* Bi15AlO24 [P1]: r²SCANh magnetic moment 0.00 μB/formula unit
* Pb2NiF6 [P-3m1]: rMGGAC (remark: other calculations of this phase find no net moment) magnetic moment 2.00 μB/formula unit
* AlV2O4 [Fd-3m]: DFT-r2SCAN magnetic moment 0.00 μB per formula unit
* K2HfS3 [Cmc2_1]: r²SCAN+rVV10 net magnetic moment per formula unit 0.00 μB
* ScMoF6 [Fm-3m]: DFT-r2SCAN total spin moment per formula unit 0.00 μB
* Fe4Ni5 [I4/mmm]: v2-sregTM net magnetic moment 14.50 μB/formula unit
* ScIrZnGa [F-43m]: DFT-r2SCAN net moment 0.00 μB/formula unit
* Ti2ZrNbO8 [C222]: DFT (LDA) magnetic moment per formula unit 0.00 μB
* MoF5 (molybdenum(V) fluoride) [C2/m]: HSEsol (remark: other calculations of this phase find no net moment) total magnetic moment 1.00 μB per formula unit
* Fe3Ti2O8 [Cmc2_1]: r²SCAN+U (remark: the magnetic order is undecided) total spin moment per formula unit 0.00 μB
* MnFeCoSi [F-43m]: DFT-r2SCAN total magnetic moment 6.34 μB/formula unit
* MoN [Pm-3m]: DFT-r2SCAN net magnetic moment per formula unit 0.00 μB
* HfSnTe3 [Pnma]: r²SCAN+rVV10 magnetic moment per formula unit 0.00 μB
* TlCuFeF6 [C2]: r²SCAN+U total spin moment 0.00 μB/formula unit
* CsNaPdTe2 [Cmc2_1]: r²SCAN+rVV10 magnetic moment 0.00 μB/formula unit
* MnGe2SeTe2 [I4/mmm]: SOGGA11 (remark: not the ground state) total magnetic moment 5.0 μB per formula unit
* NiIn2S4 (nickel thioindate) [I-4]: HSE12 (remark: another spin order may be lower) net moment per formula unit 2.00 μB
* FeRuRh8Ni2 [Cm]: MS-PBEl (remark: another spin order may be lower) magnetic moment per formula unit 6.69 μB
* Fe3Co2Ni [Cmmm]: DFT-r2SCAN (remark: another spin order may be lower) total magnetic moment 13.42 μB per formula unit
* SiO2 (silicon(IV) oxide) [Ia-3d]: DFT-HSE06 magnetic moment per formula unit 0.00 μB
* Co3CuNi4 [P2/m]: DFT-r2SCAN (remark: another spin order may be lower) total magnetic moment 8.28 μB per formula unit
* α-PbF2 [Pnma]: DFT-r2SCAN net magnetic moment 0.00 μB per formula unit
* NiPdB [Pmn2_1]: DFT-r2SCAN magnetic moment per formula unit 0.00 μB
* Sr4Ru2WO12 [R-3]: DFT-r2SCAN net magnetic moment 0.00 μB/formula unit
* V3S5Se [P3m1]: r²SCAN+D3(BJ) (remark: another spin order may be lower) net moment per formula unit 2.89 μB
* Cu3GeBr2F6 [C2/m]: DFT-r2SCAN net moment 1.00 μB per formula unit
* La2H5 [I4_1/amd]: DFT-r2SCAN total spin moment 0.00 μB per formula unit
* MgHfSe3 [R-3]: r²SCAN+rVV10 net magnetic moment 0.00 μB per formula unit
* CrGa4 [Immm]: WC (remark: not the ground state) total spin moment 3.21 μB per formula unit
* AlB2-type MnB2 [P6/mmm]: vdW-DF3-opt2 (remark: in its own antiferromagnetic order) net magnetic moment per formula unit 0.00 μB
* Ca2BCN [Cmcm]: DFT-r2SCAN total spin moment 0.00 μB/formula unit
* MnPt8 [I4/mmm]: DFT-HSE06 net moment per formula unit 7.09 μB